Simulation summary

Calculations on MgCu2SiTe4 (space group Pmn21) with MACE-MPA-0 (machine-learned potential) yield a unit cell volume of 459.2 Å³ and a number of formula units Z of 2.

Calculations on MgAu (space group P4/nmm) with DFT-PBEsol yield a conventional cell volume of 72.18 Å³, a number of atoms in the cell of 4 and a volume per atom of 18.05 Å³.

Calculations on Ba<sub>2</sub>STe (space group R3m) with AM05 yield a volume of the conventional unit cell (hexagonal axes, 12 atoms) of 447.1 Å³.

Calculations on Li<sub>2</sub>BiIO<sub>6</sub> (space group Fm-3m) with DFT (LDA) yield a unit cell volume (40 atoms) of 575.1 Å³ and a volume per atom of 14.38 Å³.

With DFT-PBE, we obtain for GeC (space group R-3m) a cell volume (hexagonal axes) of 152.4 Å³ and a number of formula units Z of 6.

With DFT (r2SCAN), we obtain for Co3Pt4Si (space group Cmmm) a unit-cell volume (Z = 4) of 443.5 Å³.

Calculations on TaMoO<sub>4</sub> (space group P2/c) with DFT (r2SCAN) yield a unit cell volume of 140.2 Å³, a number of atoms in the cell of 12 and a volume per atom of 11.68 Å³.

Calculations on TaGe (space group F-43m) with mBEEF yield a volume of the conventional unit cell of 190.7 Å³ and a number of formula units Z of 4.

Calculations on AuCuPtSn (space group F-43m) with revPBE yield a conventional cell volume of 276.7 Å³ and a number of atoms in the cell of 16.

With PET-MAD-S 1.6 (machine-learned potential), we obtain for antifluorite Li<sub>2</sub>O a volume of the unit cell (12 atoms) of 95.61 Å³.

With r2SCAN+rVV10, we obtain for Hg<sub>2</sub>I<sub>2</sub>ClF (space group Cm) a volume of the unit cell of 370.2 Å³ and a number of atoms in the cell of 12.

Calculations on Cs<sub>2</sub>Na<sub>2</sub>SeTe (space group P4mm) with DFT (r2SCAN) yield a unit-cell volume of 222.8 Å³, a number of formula units Z of 1 and a volume per atom of 37.13 Å³.

With MACE-MPA-0 (machine-learned potential), we obtain for SrYMg<sub>4</sub>Pd<sub>2</sub> (space group Amm2) a unit cell volume of 378.4 Å³, a number of atoms in the cell of 16 and a volume per atom of 23.65 Å³.

With DFT-PBEsol, we obtain for ZnIn<sub>2</sub>Se<sub>4</sub> (space group P-42m) a unit cell volume of 185.9 Å³, a number of atoms in the cell of 7 and a volume per atom of 26.56 Å³.

With r2SCAN+rVV10, we obtain for Rb<sub>3</sub>Ce<sub>2</sub>ScS<sub>6</sub> (space group C2/m) a unit cell volume of 665.8 Å³ and a number of formula units Z of 2.

With DFT-PBEsol, we obtain for Rb<sub>2</sub>NaIrBr<sub>6</sub> (space group P-3m1) a unit-cell volume of 328.4 Å³ and a number of formula units Z of 1.

Calculations on AgBC4N4 (space group P-43m) with r2SCAN+D3(BJ) yield a unit cell volume (Z = 1) of 187.1 Å³.

With PET-OMat-S (machine-learned potential), we obtain for Na2Li4AcScP4 (space group C2/m) a cell volume of 445.7 Å³ and a number of formula units Z of 2.

Calculations on ScCo7Ga16 (space group P1) with DFT (r2SCAN) yield a volume of the conventional unit cell (Z = 1) of 361.0 Å³.

With DFT-PBEsol, we obtain for LuPb2AsO6 (space group P4/mmm) a conventional cell volume (10 atoms) of 133.7 Å³.

Calculations on Ca2In2O5 (space group Pnma) with hybrid DFT (HSE06) yield a volume of the conventional unit cell (Z = 4) of 511.9 Å³.

With r2SCAN+rVV10, we obtain for BiTaS<sub>2</sub> (space group P-6m2) a unit cell volume (4 atoms) of 85.92 Å³.

With Stillinger-Weber (force field), we obtain for Zn<sub>2</sub>STe (space group P-4m2) a unit-cell volume of 96.89 Å³ and a number of formula units Z of 1.

Calculations on GaAlB2N4 (space group R3m) with PET-MAD-S 1.6 (machine-learned potential) yield a unit cell volume (hexagonal axes) of 200.7 Å³, a number of formula units Z of 3 and a volume per atom of 8.363 Å³.

Calculations on epsilon-FeSi-type NiSi with SevenNet-0 (machine-learned potential) yield a unit cell volume (8 atoms) of 91.85 Å³.

Calculations on InGa<sub>2</sub>Sb<sub>3</sub> (space group Imm2) with DFT (r2SCAN) yield a unit cell volume of 370.6 Å³, a number of atoms in the cell of 12 and a volume per atom of 30.89 Å³.

With BLYP, we obtain for Sc2C (space group P-3m1) a unit-cell volume (Z = 1) of 55.68 Å³.

With PET-OMAD-S (machine-learned potential), we obtain for Ta2NbMo3 (space group R-3m) a unit-cell volume (hexagonal axes, Z = 3) of 305.1 Å³.

With DFT-PBE, we obtain for Tb<sub>3</sub>Ni<sub>6</sub>Al<sub>2</sub> (space group Im-3m) a unit-cell volume (Z = 4) of 709.7 Å³.

Calculations on Tl<sub>6</sub>Ge<sub>2</sub>O<sub>7</sub> (space group P-3) with DFT (r2SCAN) yield a unit cell volume (Z = 2) of 699.6 Å³.

With hybrid DFT (HSE06), we obtain for PtAuCuIn (space group F222) a volume of the conventional unit cell (Z = 4) of 258.6 Å³.

With hybrid DFT (HSE06), we obtain for LuScCu2O2Se2 (space group P4mm) a cell volume of 123.9 Å³ and a number of formula units Z of 1.